Computed values

| Crystal | Symmetry | Case | Method | Result |
|---|---|---|---|---|
| Pb3CdSeTe3 | Cm | - | DFT (PBEsol) | ΔE_f -0.37 eV per atom |
| LiNi3Si | Cmcm | - | r2SCAN meta-GGA | reflectivity (450 nm) 47 %; reflectivity (550 nm) 54 %; reflectivity (633 nm) 57 %; reflectivity (650 nm) 58 % |
| TiSnS2Se2 | P-3m1 | external pressure of 6 GPa | r²SCAN+D3(BJ) | lowest optical-branch frequency at the BZ center (negative for an imaginary mode) 47.33 cm⁻¹ |
| ZnAs2 | P43212 | Si replacing As, Wyckoff site 8b, x = 0.17, y = 0.69, z = 0.45, growth conditions minimizing the defect formation energy | r²SCAN with HSE06 band edges | formation energy (E_F = E_g/2) 1.04 eV |